DFT results

| Crystal | Space group | Functional | Result |
|---|---|---|---|
| TaN (tantalum nitride) | #194 | SevenNet-l3i5 (machine-learned potential) | unit-cell volume 43.16 Å³; number of atoms in the cell 4; volume per atom 10.79 Å³ |
| Sn₃Rh₂RuMg₃ | #189 | r2SCAN+D3(BJ)-ATM | unit-cell volume (Z = 1) 159.2 Å³ |
| BiSrBaBr | #166 | PBEsol | unit-cell volume (hexagonal axes) 974.2 Å³; number of atoms in the cell 24 |
| MnTi₄Hf | #12 | PBEsol | unit-cell volume 193.3 Å³; number of atoms in the cell 12 |